Compound; Space group; Method; Curie Weiss temperature [K]
sodium lithium technetium oxide (Na2Li2TcO4); C2/m, No. 12; DFT-r2SCAN; -101